r2SCAN gives Ag$_2$BPt$_2$ (P4/mbm) a DOS(E$_F$) (with SOC) of 0.14 per eV per atom.

r2SCAN predicts that La$_3$Ni$_2$Sn$_7$ (Cmmm) has a DOS(E$_F$) (with SOC) of 0.37 per eV per atom.

r2SCAN gives CaRu$_2$Sb$_3$ (Cmcm) a DOS(E$_F$) (with SOC) of 0.46 per eV per atom.

r2SCAN predicts that Sc2WFe5B2 (P4/mbm) has a DOS(E$_F$) (with SOC) of 0.80 per eV per atom and an E$_{coh}$ with spin-orbit coupling of 5.23 eV atom⁻¹.